- Li2W2O7 (P-1): HSE06 cell volume V (Z = 2) 273.9 Å³, volume per atom 12.45 Å³
- Y4SiGeS2 (I-4m2): r2SCAN+SOC cell volume V 374.2 Å³, number of formula units Z 2, volume per atom 23.39 Å³
- ZnCdHg2SeTe3 (Pmm2): HSE06 cell volume V (8 atoms) 256.3 Å³
- Cu2MnTiS2Se2 (Fmm2): PET-OMat-S+D3(BJ) (machine-learned potential) (remark: not the ground state) cell volume V (32 atoms) 644.1 Å³, volume per atom 20.13 Å³
- TiRhAs (P-62m): PBEsol cell volume V 132.5 Å³, number of atoms in the cell 9
- Ni3RhBe4 (Im-3m): PBE cell volume V (Z = 2) 150.6 Å³
- BaCuZnAl (R3m): GAM cell volume V (hexagonal axes) 299.2 Å³, number of atoms in the cell 12
- Sr2Pb4Te5S (C2/m): LDA cell volume V (24 atoms) 771.7 Å³